Calculated properties

formula  symmetry  theory  result
Ti4Mn3Co  Pmmm  r²SCAN  volume of the unit cell (8 atoms) 109.8 Å³
cubic Ni3ZnN  Pm-3m  MACE-MPA-0 (machine-learned potential)  volume of the unit cell (5 atoms) 53.47 Å³
orthorhombic VRhPd  Cmcm  r²SCAN  volume of the unit cell 166.7 Å³; number of formula units Z 4
gittinsite (CaZrSi2O7)  -  r²SCAN+rVV10  volume of the unit cell 271.3 Å³; number of formula units Z 2
orthorhombic CdSeO3  Pnma  r²SCAN  volume of the unit cell 272.4 Å³; number of atoms in the cell 20; volume per atom 13.62 Å³
tau-MnAl  -  SCAN  volume of the unit cell (Z = 1) 26.33 Å³
rhombohedral Au3Si2  R-3c  r²SCAN  volume of the unit cell (hexagonal axes, 30 atoms) 553.2 Å³
monoclinic NbSeS  C2/m  HSE06+D3(BJ)  volume of the unit cell 452.4 Å³; number of atoms in the cell 24
orthorhombic Sn2SbTaO6  Pmm2  LDA  volume of the unit cell 150.6 Å³; number of formula units Z 1
monoclinic P2NBr7  C2  r²SCAN+D4  volume of the unit cell (Z = 2) 642.0 Å³; volume per atom 32.10 Å³
Nb2VAu2  Fmmm  r²SCAN  volume of the unit cell (Z = 4) 335.8 Å³; volume per atom 16.79 Å³
monoclinic SiGe  Cm  MACE-MPA-0 (machine-learned potential)  volume of the unit cell 260.9 Å³; number of formula units Z 6
tetragonal Nb2V5MnSiB4  I4cm  r²SCAN  volume of the unit cell 577.7 Å³; number of formula units Z 4
orthorhombic V5Sn  Cmmm  r²SCAN  volume of the unit cell (12 atoms) 175.6 Å³
monoclinic ZnBi2F8  C2/m  HSE  volume of the unit cell 326.5 Å³; number of formula units Z 2; volume per atom 14.84 Å³
TaVSi  P-62m  PET-OMat-S (machine-learned potential)  volume of the unit cell 132.8 Å³; number of atoms in the cell 9